DFT results

According to r2SCAN, Ca2NiO4 in No. 139 has a volume of the conventional unit cell of 157.8 Å³ and a number of formula units Z of 2.